Computed values

Calculations on In2AlN3 [Imm2, no. 44] with r2SCAN+rVV10 yield a volume of the unit cell (12 atoms) of 162.7 Å³.